Simulation summary

When CsCl-type CaPd in Pm-3m (compare: structure) is calculated with PBEsol against the same structure, the PBEsol energy above the lower-energy polymorph reported for this attempt is 2 meV atom⁻¹. When BW in Pnma (compare: structure) is calculated with PBEsol against the same structure, the PBEsol energy above the lower-energy polymorph reported for this attempt is 32 meV atom⁻¹.